Calculations on CeMnI6 (P-31m) with HSE06 yield a calculated electronic band gap of 1.50 eV. Calculations on NpCo2Ge2 (I4/mmm) with HSE06 yield a calculated electronic band gap of 0.00 eV. Calculations on SnGaCuS$_4$ (P4$_1$22) with HSE06 yield a calculated electronic band gap of 1.62 eV. Calculations on AlBe$_2$LiS$_4$ (I$\bar{4}$2m) with HSE06 yield a calculated electronic band gap of 4.22 eV. With HSE06, we obtain for monoclinic BaCaSn3O8 (Cm) a calculated electronic band gap of 3.83 eV. Calculations on Sc$_2$AsSe (P4/mmm) with WC yield a calculated electronic band gap of 0.00 eV. Calculations on Co$_2$Sc$_3$Si$_3$ (Cmcm) with r2SCAN yield a calculated electronic band gap of 0.00 eV. With HSE06, we obtain for Ba2AgSi (R3m) a calculated electronic band gap of 0.00 eV. Calculations on InZn$_2$Ca (P4/mmm) with HSE06 yield a calculated electronic band gap of 0.00 eV. Calculations on Cd2Be2S3Se (R3m) with evGW0@r2SCAN yield a calculated electronic band gap of 2.92 eV. With HSE06, we obtain for Zr$_2$CuN$_3$ (R3m) a calculated electronic band gap of 2.33 eV. With HSE06, we obtain for MnLaBaSe$_3$ (Cmcm) a calculated electronic band gap of 0.00 eV.